Calculated properties

[r²SCAN] TiCoRbS3 (P21/m) (remark: With all its spins parallel, the crystal lies 25 meV per spin above this order in r2SCAN, which is far less than in the model. So its spins don't follow the model, and none of these values can be relied on): ⟨μ_spin(Co)⟩ including induced moments = 1.71 μ_B
[r2SCAN+U+rVV10] AcMnKCl6 (P-31c): ⟨μ_spin(Mn)⟩ including induced moments = 5 μ_B
[r2SCAN+U] VNaK2OF5 (I4mm): ⟨μ_spin(V)⟩ including induced moments = 1 μ_B
[r2SCAN+U] MoKP2O7 (P21/c): ⟨μ_spin(Mo)⟩ including induced moments = 3 μ_B
[r²SCAN] AgZnSe2O8 (C2/m): ⟨μ_spin(Ag)⟩ including induced moments = 1 μ_B
[r2SCAN+U] U3MnRb2O11 (R-3c): ⟨μ_spin(Mn)⟩ including induced moments = 5 μ_B
[r2SCAN+U] LiAlVF6 (P-31c): ⟨μ_spin(V)⟩ including induced moments = 3 μ_B
[r2SCAN+U] CoSiF6 (R-3): ⟨μ_spin(Co)⟩ including induced moments = 3 μ_B
[r2SCAN+U] EuGe (Cmcm): ⟨μ_spin(Eu)⟩ including induced moments = 7.16 μ_B
[r2SCAN+U] Nb3VP6O24 (P1): ⟨μ_spin(V)⟩ including induced moments = 2 μ_B
[r²SCAN] Sr2Ti2Sb2OF2 (I4/mmm) (remark: With all its spins parallel, the crystal lies 31 meV per spin above this order in r2SCAN, which is far more than in the model. So its spins don't follow the model, and none of these values can be relied on): ⟨μ_spin(Ti)⟩ including induced moments = 0.67 μ_B
[r²SCAN] Sr3Fe2GeO9 (P-3m1): ⟨μ_spin(Fe)⟩ including induced moments = 3.98 μ_B